Calculated properties

When K1 Ni1 O8 Tc2 [C2/m] is calculated with r2SCAN+U, the net magnetisation is 1.00 μB per formula unit.
We ran GGA-PBE on Cs1 Ir1 S2 [P-3m1] and found that its total magnetic moment per formula unit is 0.00 μB.
We ran GGA-PBE on PdCo3 [Pmmm] (remark: another spin order may be lower) and found that its net magnetisation is 5.50 μB per formula unit.
We ran rVV10 on HFeO2 [P1] and found that its total magnetic moment is 0.00 μB per formula unit.
When LaPt2Ge2 [P21/c] is calculated with r²SCAN, the net magnetic moment is 0.00 μB/formula unit.
When F6 Mn1 Pb1 [R-3] is calculated with r2SCAN+U (remark: the magnetic order is undecided), the magnetic moment per formula unit is 3.00 μB.
When Cu3 Mn1 Ni4 [I4/mmm] is calculated with GGA-PBEsol (remark: another spin order may be lower), the net moment per formula unit is 4.66 μB.
When Cu2NiO4 [Fd-3m] is calculated with r²SCAN, the magnetic moment is 0.00 μB/formula unit.